Simulation summary

With r2SCAN meta-GGA, we obtain for trigonal Tl3AgBe2F8 (P-3m1) an energy above hull (E_hull) of 2 meV/atom, a cohesive energy of the solid of 4.22 eV atom⁻¹, a crystallographic density D_x of 6.83 g/cm3 and a ΔE_f with SOC of -2.484 eV atom⁻¹. With HSE06 hybrid DFT, we obtain for an aluminum vacancy defect in orthorhombic ordered In0.5Al0.5N (Pna21) (remark: further charges may be stable) a (2+/3+) charge transition level above the VBM of 0.99 eV, a (2+/3+) charge transition level below the CBM of 1.79 eV, a (+/2+) charge transition level above the VBM of 1.64 eV, a (+/2+) charge transition level below the CBM of 1.14 eV, a (−/+) charge transition level above the VBM of 1.99 eV and a (−/+) charge transition level below the CBM of 0.79 eV. Calculations on tetragonal Sr8Ti5Re3O24 (P4/m) with r2SCAN+U yield a calculated energy band gap of 0.41 eV. Calculations on tetragonal Bi2O2Te (I4/mmm) (-0.8% biaxial strain parallel to (110)) with PBEsol+D3 yield a density of states N(E) averaged over approximately E_F ± 0.2 eV of 0.063 states/eV per atom. Calculations on tetragonal Ru2NbGe (I4/mmm) with r2SCAN meta-GGA yield a B_0 of 251 GPa. Calculations on monoclinic NaHfVSe4 (Cm) with r2SCAN+rVV10 yield a spacing between the uppermost valence band and the next one of like spin of 0.02 eV. With r2SCAN meta-GGA, we obtain for Ca5Au2 (C2/c) an Im ε_inter at ħω = 3 eV of 2.3 and an Im ε_inter at ħω = 5 eV of 3.8. Calculations on MnIr(110) (P4/mmm)/Th(110) (Fm-3m) with r2SCAN+rVV10 yield a W_sep of 3.54 J/m^2, a shortest distance across the interface of 2.65 Å and a V_CPD of 1.76 eV. With r2SCAN meta-GGA, we obtain for La in place of Ti at the interface of C54-TiSi2(111) on Si(001) (1.12×10¹⁴ per cm²) (remark: a lone dopant may differ; an idealized interface; this method failed its lab check) an electron Schottky barrier height of 0.26 eV and a barrier height for hole injection from the contact of 0.52 eV. With r2SCAN+U+rVV10, we obtain for orthorhombic Cs2KCoCl6 (Immm) a net magnetization of 0.00 μB per atom. Calculations on tetragonal YZr2Rh3 (P4/mmm) with SCAN (remark: doubtful) yield a density of states N(E) averaged over approximately E_F ± 0.2 eV of 0.826 states/eV per atom. With r2SCAN+rVV10, we obtain for orthorhombic ZnCl2 (Pna21) (T/K = 300) a median heat-carrier MFP of 8.9 nm, a median v_g of heat-carrying phonons of 1.5 km/s and a median τ of heat-carrying phonons of 5.4 ps.